DFT results

ZnNi9O10 (P-1, No. 2)
functional: r2SCAN+U
free path beyond which half of the heat is carried at 300 K by the Boltzmann equation in r2SCAN+U: 89.2 nm
share of the heat-carrying phonons' scattering that is by four-phonon collisions in r2SCAN+U at 300 K: 5.85 %